DFT results

formula & space group & method & result \\
\hline
Sr2ZnIn8 & P4/mmm & r2SCAN & unscreened Drude plasma energy 5.42 eV; minimum Drude plasma frequency over polarization directions 4.78 eV; lowest bulk plasmon energy 11.14 eV; LSPR quality factor −ε′/ε″ (λ = 633 nm) 1.4; solar absorptance of an opaque sample 20 %; visible light transmittance of a 10 nm film 23 % \\
Ag3AsSe4 & No. 215 & r²SCAN+rVV10 & unscreened Drude plasma energy 1.61 eV; lowest bulk plasmon energy 14.15 eV; solar absorptance of an opaque sample 72 %; visible light transmittance of a 10 nm film 57 %; ⟨ε2^inter⟩ (800–2500 nm) 8.6 \\
Sr2Rh2Zn15 & R-3m & r2SCAN & unscreened Drude plasma energy 3.81 eV; minimum Drude plasma frequency over polarization directions 3.44 eV; lowest bulk plasmon energy 12.20 eV; LSPR quality factor −ε′/ε″ (λ = 633 nm) 0.59; solar absorptance of an opaque sample 29 %; visible light transmittance of a 10 nm film 23 % \\
Zr3Ni & Pnma & r2SCAN & unscreened Drude plasma energy 1.59 eV; minimum Drude plasma frequency over polarization directions 1.36 eV; lowest bulk plasmon energy 16.36 eV; LSPR quality factor −ε′/ε″ (λ = 633 nm) 0.06; solar absorptance of an opaque sample 39 %; visible light transmittance of a 10 nm film 20 % \\
Hf3Co2Ir & No. 123 & r2SCAN & unscreened Drude plasma energy 4.28 eV; minimum Drude plasma frequency over polarization directions 3.07 eV; lowest bulk plasmon energy 15.89 eV; solar absorptance of an opaque sample 49 %; visible light transmittance of a 10 nm film 30 %; hyperbolic bandwidth 0.00 eV \\
Zr3Ru2Ir & P4/mmm & r2SCAN & unscreened Drude plasma energy 4.63 eV; minimum Drude plasma frequency over polarization directions 4.11 eV; lowest bulk plasmon energy 11.70 eV; solar absorptance of an opaque sample 43 %; visible light transmittance of a 10 nm film 27 %; hyperbolic bandwidth 0.00 eV \\
Rh4PdPt5 & No. 123 & r2SCAN & unscreened Drude plasma energy 6.33 eV; minimum Drude plasma frequency over polarization directions 5.34 eV; LSPR quality factor −ε′/ε″ (λ = 633 nm) 1.1; solar absorptance of an opaque sample 18 %; visible light transmittance of a 10 nm film 15 %; hyperbolic bandwidth 0.00 eV \\
Sc2In3 & Fdd2 & r2SCAN & unscreened Drude plasma energy 3.08 eV; minimum Drude plasma frequency over polarization directions 2.60 eV; lowest bulk plasmon energy 12.52 eV; LSPR quality factor −ε′/ε″ (λ = 633 nm) 0.07; solar absorptance of an opaque sample 42 %; visible light transmittance of a 10 nm film 27 % \\
Pd9Zn2Sb & P4/mmm & r2SCAN & unscreened Drude plasma energy 3.97 eV; minimum Drude plasma frequency over polarization directions 3.85 eV; LSPR quality factor −ε′/ε″ (λ = 633 nm) 0.39; solar absorptance of an opaque sample 35 %; visible light transmittance of a 10 nm film 19 %; hyperbolic bandwidth 0.00 eV \\
SrCu2Sb2 & No. 139 & r2SCAN & unscreened Drude plasma energy 3.41 eV; minimum Drude plasma frequency over polarization directions 3.26 eV; lowest bulk plasmon energy 13.44 eV; solar absorptance of an opaque sample 52 %; hyperbolic bandwidth 0.00 eV \\
BaMg2RhGa & No. 123 & r2SCAN & unscreened Drude plasma energy 3.24 eV; minimum Drude plasma frequency over polarization directions 2.85 eV; lowest bulk plasmon energy 11.35 eV; solar absorptance of an opaque sample 59 %; visible light transmittance of a 10 nm film 31 %; hyperbolic bandwidth 0.00 eV \\
Sr2Pd5Cu5 & No. 47 & r2SCAN & unscreened Drude plasma energy 4.61 eV; minimum Drude plasma frequency over polarization directions 4.33 eV; lowest bulk plasmon energy 7.11 eV; LSPR quality factor −ε′/ε″ (λ = 633 nm) 0.27; solar absorptance of an opaque sample 42 %; visible light transmittance of a 10 nm film 33 % \\
Y6Ge2PTe3 & No. 12 & r²SCAN+rVV10 & unscreened Drude plasma energy 3.00 eV; minimum Drude plasma frequency over polarization directions 2.64 eV; lowest bulk plasmon energy 0.79 eV; threshold photon energy ħω_ib for interband absorption 0.75 eV; transparency bandwidth above the plasmon resonance 0.00 eV; solar absorptance of an opaque sample 64 % \\
Pd8CuAl2 & No. 12 & r2SCAN & unscreened Drude plasma energy 4.85 eV; minimum Drude plasma frequency over polarization directions 4.14 eV; LSPR quality factor −ε′/ε″ (λ = 633 nm) 0.47; solar absorptance of an opaque sample 35 %; visible light transmittance of a 10 nm film 27 %; hyperbolic bandwidth 0.00 eV \\
Mg2Pd8Sb & No. 12 & r2SCAN & unscreened Drude plasma energy 4.35 eV; minimum Drude plasma frequency over polarization directions 3.70 eV; LSPR quality factor −ε′/ε″ (λ = 633 nm) 0.41; solar absorptance of an opaque sample 36 %; visible light transmittance of a 10 nm film 28 %; hyperbolic bandwidth 0.00 eV \\
Sc3BC3 & Cmcm & r2SCAN & unscreened Drude plasma energy 1.98 eV; minimum Drude plasma frequency over polarization directions 1.93 eV; lowest bulk plasmon energy 12.70 eV; solar absorptance of an opaque sample 64 %; visible light transmittance of a 10 nm film 44 %; hyperbolic bandwidth 0.00 eV \\